DFT results

Ni₁₂CuSb₃ [P4/mmm] | r2SCAN | cell volume (16 atoms): 193.8 Å³
Sc₃Ni₅ [Cmmm] | r2SCAN | cell volume: 224.3 Å³ | number of atoms in the cell: 16 | volume per atom: 14.02 Å³
AlGa₄As₅ [I4̄] | GFN1-xTB (tight binding) | cell volume: 471.0 Å³ | number of formula units Z: 2
Ba₂LaBiO₆ [C2/m] | r2SCAN | cell volume (20 atoms): 341.0 Å³
Al₂CTe [I4̄2d] | PBEsol | cell volume (Z = 4): 296.0 Å³
La₃CuO₆ [P2/m] | PBEsol | cell volume: 144.8 Å³ | number of atoms in the cell: 10
rock-salt RbCl | PBE | cell volume (8 atoms): 300.7 Å³ | volume per atom: 37.59 Å³
tetragonal SrHfO3 [I4/mcm] | LDA | cell volume (20 atoms): 263.1 Å³
Cs2Ag2HfSe3S [P1] | PET-OMAD-S (machine-learned potential) | cell volume: 267.8 Å³ | number of atoms in the cell: 9
CSe₂ [Pa3̄] | optB88-vdW | cell volume: 356.1 Å³ | number of formula units Z: 4 | volume per atom: 29.67 Å³
BaCa3Ge8 [R32] | PET-MAD-S 1.6 (machine-learned potential) | cell volume (hexagonal axes): 894.4 Å³ | number of formula units Z: 3
MgGeO₃ [I4/mcm] | PBE | cell volume: 198.4 Å³ | number of formula units Z: 4
hcp Ag [P6₃/mmc] | LDA | cell volume (2 atoms): 32.13 Å³
Mn₄ZnAl [Cmmm] | r2SCAN | cell volume: 136.1 Å³ | number of atoms in the cell: 12
RhNiAl₂ [P4/mmm] | PET-OMat-S (machine-learned potential) | cell volume: 51.26 Å³ | number of formula units Z: 1
MgCuGe [P4/nmm] | r2SCAN | cell volume: 98.46 Å³ | number of formula units Z: 2